Within r²SCAN, orthorhombic ZnK2Ge2O6 (C2221) is found to have a mean phonon frequency (K) of 114 cm-1, a mean phonon frequency (Zn) of 187 cm-1, a mean phonon frequency (Ge) of 294 cm-1 and a mean phonon frequency (O) of 445 cm-1.
tetragonal Ca3GeSe4 (P4/mmm) (in the unit cell of Ca3SnSe4) was studied in GLLB-SC, where its calculated band gap equals 1.81 eV.
Within PET-OMat-S (machine-learned potential), tetragonal SnScAg2 (P4/mmm) is found to have a lowest optical phonon at the zone centre (negative if imaginary) of 72.51 cm⁻¹.
I41/amd Sn(110) on R-3m Ba2NF(10-14) was studied in r²SCAN+rVV10 with HSE06 band edges (remark: this method failed a lab check: a barrier's change between two metals on one substrate), where its electron barrier equals 0.534 eV and its hole barrier equals 1.31 eV.
hexagonal PbMg2N (P63/mmc) was studied in HSE, where its calculated band gap equals 0.00 eV.
Within r²SCAN+rVV10 with HSE06 band edges, N on O's site in HTeO3 (Pna21) (site 4a at 0.23 0.0 0.68, in equilibrium with the phases into which the crystal would decompose) is found to have a formation energy with Fermi level in mid gap of 3.32 eV.
Within mTASK, orthorhombic HRhTe2 (Pmn21) is found to have a density of states within about 0.2 eV of the Fermi level of 0.199 states/eV per atom.
A configurationally random alloy of Ti0.75Zr0.25O2 (Pbca) was studied in r²SCAN, where its volume equals 11.4 Å³ per atom.
Within AMSET without the carriers' screening of phonons (r²SCAN's bands fitted to HSE06's, with spin-orbit coupling), HgS (Pnma) (temperature: 900, bands: hse06, carriers: electrons, doping: 19) is found to have a mobility of electrons at 900 K by AMSET of 9 cm²/(V s), a mobility of electrons at 900 K by AMSET along the second-best axis of 11 cm²/(V s), a share of polar phonons in the pure crystal's scattering of electrons at 900 K of 94 %, a rate at which polar phonons scatter electrons in the pure crystal at 900 K of 446.2 per ps, a mobility with 10¹⁹ electrons per cm³ at 900 K by AMSET of 9 cm²/(V s) and a conductivity with 10¹⁹ electrons per cm³ at 900 K by AMSET of 14 S/cm.
Within revTPSS, trigonal Cr2N (P-31m) is found to have a spin moment of Cr of 1.19 μB.
Sc4Co2Pt (R-3m) was studied in r²SCAN, where its energy of formation equals -0.48 eV per atom.
Within r²SCAN, tetragonal Cd2Mg6Ba (P4/mmm) is found to have a unscreened plasma energy of free electrons of 5.38 eV, a least unscreened plasma energy over polarisations of 4.36 eV, a lowest plasmon of 8.97 eV, a plasmonic quality −ε1/ε2 at 633 nm of 1.1, a sunlight absorbed by an opaque piece of 23 % and a daylight through a 10 nm film of 24 %.
The (001) surface of Hf4NO (P21/c) (14.0 Å film) was studied in HSE, where its density of states within about 0.2 eV of the Fermi level equals 0.493 states/eV per atom.
Within r²SCAN+rVV10, monoclinic ZnLiRbBr4 (P21/m) is found to have a mean Bader basin volume (Rb) of 29.2 Å³, a mean Bader basin volume (Li) of 4.0 Å³, a mean Bader basin volume (Zn) of 13.4 Å³ and a mean Bader basin volume (Br) of 40.3 Å³.
langasite NbFe3Ba3Si2O14 was studied in r²SCAN+U, where its shear modulus equals 39.4 GPa, its Young's modulus equals 103 GPa, its Poisson ratio equals 0.31, its density equals 4.73 g/cm³, its hydrostatic bulk modulus equals 90.2 GPa and its universal anisotropy index equals 0.34.
orthorhombic Lu3Gd5O12 (I212121) was studied in r²SCAN shifted to the HSE06 gap, where its onset of direct absorption at 1 per μm equals 5.12 eV, its calculated onset above band gap equals 0.08 eV, its onset of direct absorption at 10 per μm equals 6.02 eV, its direct absorption at 589 nm equals 0.00 per μm and its efficiency of an ideal solar cell 0.5 μm thick by direct absorption equals 0.0 %.